Computed values

[r²SCAN] Hf5C4N in Immm: ωp = 4.49 eV, √⟨v_F²⟩ = 8.26 ×10⁵ m/s, ρλ = 20.8 ×10⁻¹⁶ Ω m², lowest plasma frequency ωp = 3.90 eV, Drude plasma energy (maximum over directions) = 5.05 eV, resistivity–mean free path product along the best axis = 17.2 ×10⁻¹⁶ Ω m²
[HSE] SnCuDy in P63/mmc: undoped Seebeck coefficient at room temperature = -3 μV/K, undoped Seebeck coefficient at 600 K = -7 μV/K, undoped Seebeck coefficient at 900 K = -10 μV/K
[r²SCAN] Ta3CSb in Cmcm: Fermi-level density of states = 0.42 per eV per atom
[r²SCAN] ordered Cs1.5Rb0.5PdTe2 in C2, at 1 GPa: calculated minimum vertical band gap = 1.221 eV
[GGA-PBEsol] PbFeO4B in Pnma: polycrystalline shear modulus G = 35.0 GPa, polycrystalline Young's modulus E = 89.2 GPa, isotropic Poisson's ratio = 0.274, elastic stiffness constant C11 = 61.0 GPa, elastic stiffness constant C12 = 30.8 GPa, elastic stiffness constant C13 = 66.9 GPa
[r2SCAN+rVV10] GaGe2Bi in I-42d, (1 0 0) surface plane: surface energy σ = 0.73 J m⁻²
[r2SCAN+SOC] cubic lead scandium tantalate in Fm-3m, holes: Seebeck coefficient (1e+18 cm⁻³ doping, 300 K) = 532 μV/K, Seebeck coefficient (1e+19 cm⁻³ doping, 300 K) = 338 μV/K, Seebeck coefficient (1e+20 cm⁻³ doping, 300 K) = 172 μV/K, Seebeck coefficient (1e+21 cm⁻³ doping, 300 K) = 116 μV/K
[r²SCAN] Pd3NiTiZr2As4 in Pm: Ni–As nearest-neighbor distance = 2.40 Å, Pd–As nearest-neighbor distance = 2.43 Å, Zr–As nearest-neighbor distance = 2.66 Å, Ti–As nearest-neighbor distance = 2.70 Å